{"compound": "Ti2RuSi2", "space_group": "P4/mbm", "method": "PET-OMAD-S (machine-learned potential)", "cell volume V (10 atoms) [Å³]": 142.0, "volume per atom [Å³]": 14.20}
{"compound": "Sn2SiC", "space_group": "Cm", "method": "r2SCAN", "cell volume V (16 atoms) [Å³]": 316.4}
{"compound": "Na₅TlS₄", "space_group": "Pmn2₁, no. 31", "method": "r2SCAN", "cell volume V [Å³]": 493.0, "number of atoms in the cell": 20, "volume per atom [Å³]": 24.65}
{"compound": "thorium oxide sulfide", "space_group": "P4/nmm, no. 129", "method": "PBEsol", "cell volume V [Å³]": 104.0, "number of formula units Z": 2, "volume per atom [Å³]": 17.34}
{"compound": "NiCrF6", "space_group": "Fm-3m", "method": "r2SCAN", "cell volume V (32 atoms) [Å³]": 436.8}
{"compound": "Ga3P2Sb", "space_group": "Cm", "method": "HSE06", "cell volume V (24 atoms) [Å³]": 552.8}
{"compound": "Y₂NiPdGa", "space_group": "Imm2, no. 44", "method": "PBEsol", "cell volume V [Å³]": 190.0, "number of formula units Z": 2, "volume per atom [Å³]": 19.00}
{"compound": "Er₂SbSe", "space_group": "R-3m, no. 166", "method": "PBEsol", "cell volume V (hexagonal axes, 12 atoms) [Å³]": 319.0}